At the r²SCAN level, the tetragonal Nb4N3(100) surface shows a γ_surf of 1.76 J/m². According to r²SCAN+rVV10, monoclinic Np2HgRb2Se6 [C2/m] has an average volume per atom of 33.8 Å^3/atom. At the r²SCAN+rVV10 shifted to the HSE06 gap level, Rb3Cl2F [Immm] shows a RI (long-wavelength limit) of 1.53, a high-frequency relative permittivity of 2.33, a refractive index at 589 nm of 1.54, a Δn(λ → ∞) of 0.009, a Δn at 589 nm of 0.010 and an Abbe number of 56. According to r²SCAN shifted to the HSE06 gap + SOC, orthorhombic Bi2SeS2 [Immm] has a computed E_onset − E_g of 0.08 eV, a direct absorption edge (α = 10 μm⁻¹) of 1.16 eV, a direct contribution to the absorption coefficient at 589 nm of 46 per μm and an ideal solar cell efficiency for a 0.5 μm thick absorber with direct absorption only of 14.1 %. According to r²SCAN+rVV10, the orthorhombic HgBiCsTe3(010) surface [Cmcm] has a γ_surf of 0.28 J/m². According to PBEsol + SOC, hexagonal SnZnBa [P6_3/mmc] has an electron–phonon coupling constant λ of 0.17, a Σλ_ν/λ for the three lowest phonon branches (ν = 1–3) of 32 %, a SC transition temperature (Tc) of 0.00 K, an anisotropic T_c of 0.00 K, an electronic specific heat coefficient γ including electron-phonon enhancement of 1.7 mJ/(K² mol of formula units) and a DOS at E_F summed over both spin channels of 0.21 per eV per atom. At the r²SCAN+SOC level, Ta5NbC4 [P4/m] (at 6 GPa) shows an average volume per atom of 11.8 Å^3/atom. According to PET-MAD-S 1.6 (machine-learned potential), tetragonal ordered Mg0.5Cd0.5S0.5Te0.25Se0.25 [P4/mmm] has a minimum optical phonon frequency ω_min at the Γ point (imaginary modes negative) of -74.45 1/cm.